Calculated properties

At the SevenNet-l3i5 (machine-learned potential) level, trigonal CdZnSeTe (P3m1) shows a volume of the conventional unit cell of 119.3 Å³ and a number of atoms in the cell of 4.